Simulation summary

Task: estimate the r2SCAN result for SrMg₂AuGa [I4mm].
Answer: colour CIELAB (L*) 86, colour CIELAB (a*) 1, colour CIELAB (b*) 4 and colour CIELAB (C*) 4

Task: estimate the r2SCAN result for Ca₃Pd₃Zn [Cmcm].
Answer: colour CIELAB (L*) 77, colour CIELAB (a*) 2, colour CIELAB (b*) 9 and colour CIELAB (C*) 9

Task: estimate the r2SCAN result for cubic TiS2 [Fd-3m].
Answer: colour CIELAB (L*) 66, colour CIELAB (a*) 12, colour CIELAB (b*) 14 and colour CIELAB (C*) 18

Q: What does r2SCAN give for BaAu₂Al₃ [Cmcm]?
A: The colour CIELAB (L*) is 82, the colour CIELAB (a*) is -1, the colour CIELAB (b*) is 1 and the colour CIELAB (C*) is 2.

Task: estimate the r2SCAN result for Ti₂CuSn [P4/mmm].
Answer: colour CIELAB (L*) 75, colour CIELAB (a*) 0.00, colour CIELAB (b*) 1 and colour CIELAB (C*) 1

Q: What does r2SCAN give for Zr₆Sb₂P [P-62m]?
A: The colour CIELAB (L*) is 80, the colour CIELAB (a*) is -1, the colour CIELAB (b*) is 15 and the colour CIELAB (C*) is 15.

Task: estimate the r2SCAN result for CaNi2Si [R-3m].
Answer: colour CIELAB (L*) 72, colour CIELAB (a*) 9, colour CIELAB (b*) -4 and colour CIELAB (C*) 10

Task: estimate the r2SCAN result for ZnPt₂O₆ [P-31m].
Answer: colour CIELAB (L*) 51, colour CIELAB (a*) -2, colour CIELAB (b*) -7 and colour CIELAB (C*) 8

Q: What does r2SCAN give for La3Pt2Ge3 [Cmcm]?
A: The colour CIELAB (L*) is 72, the colour CIELAB (a*) is 2, the colour CIELAB (b*) is 3 and the colour CIELAB (C*) is 4.

Q: What does r2SCAN give for Zr₃IrPd₂ [Cmmm]?
A: The colour CIELAB (L*) is 76, the colour CIELAB (a*) is 5, the colour CIELAB (b*) is 11 and the colour CIELAB (C*) is 12.

Task: estimate the r2SCAN result for BaIr₂In₃ [Cmcm].
Answer: colour CIELAB (L*) 74, colour CIELAB (a*) -1, colour CIELAB (b*) 10 and colour CIELAB (C*) 10

Task: estimate the r2SCAN result for Sc₂NiIr₃ [R-3m].
Answer: colour CIELAB (L*) 85, colour CIELAB (a*) 0.00, colour CIELAB (b*) 1 and colour CIELAB (C*) 1

Q: What does r2SCAN give for TlV₂O₆ [C2/m]?
A: The colour CIELAB (L*) is 51, the colour CIELAB (a*) is -8, the colour CIELAB (b*) is -3 and the colour CIELAB (C*) is 8.

Task: estimate the r2SCAN+rVV10 result for C [Fmmm].
Answer: colour CIELAB (L*) 56, colour CIELAB (a*) 1, colour CIELAB (b*) 1 and colour CIELAB (C*) 1

Q: What does r2SCAN give for Y₂PdZn₄Ga₃ [P-4m2]?
A: The colour CIELAB (L*) is 76, the colour CIELAB (a*) is 3, the colour CIELAB (b*) is 3 and the colour CIELAB (C*) is 4.

Q: What does r2SCAN give for Sc₃RhN [Cmcm]?
A: The colour CIELAB (L*) is 68, the colour CIELAB (a*) is 9, the colour CIELAB (b*) is -2 and the colour CIELAB (C*) is 9.